- CsKI2 [#164]: GGA-PBEsol cell volume 198.5 Å³, number of atoms in the cell 4
- KCoSnO4 [P2/c]: r²SCAN+U cell volume V 198.0 Å³, number of atoms in the cell 14